According to r2SCAN meta-GGA, orthorhombic Li6SrCa6 (Immm, #71) has a net magnetic moment per f.u. of 0.00 μB. According to r2SCAN meta-GGA, orthorhombic LiNbO3 (Ima2, #46) has a magnetic moment of 0.00 μB per formula unit. According to r2SCAN meta-GGA, KPF6 (R-3) has a total moment μ_tot of 0.00 μB per formula unit. At the r2SCAN meta-GGA level, Co2Ni (C2/m) shows a magnetic moment of 4.33 μB per formula unit. According to HSE06 hybrid DFT, ZnSiAs2 (Pna21) has a net magnetic moment per f.u. of 0.00 μB. At the DFT-LDA level, tetragonal Rb2CrF5 (P4/mmm, #123) shows a total magnetic moment of 0.00 μB/formula unit. According to GGA-PBEsol, tetragonal ScMnCu2 (P4/mmm, #123) (remark: another spin order may be lower) has a magnetic moment per formula unit of 2.14 μB. At the r2SCAN meta-GGA level, orthorhombic Sc3Mn2PdGe3 (Amm2, #38) shows a net magnetic moment of 0.00 μB/formula unit. According to HSE06+D3, RbTaSBr4 (C2) has a total spin moment of 0.00 μB per formula unit. At the HSE06 hybrid DFT level, Rb2KBiO3 (P213) shows a magnetic moment per formula unit of 0.00 μB. According to r2SCAN meta-GGA, orthorhombic CaY3Au2 (Pmc2_1, #26) has a total magnetic moment per formula unit of 0.00 μB. According to r²SCAN+U, Ca2MnRhO6 (C2/m) has a total magnetic moment of 4.0 μB per formula unit.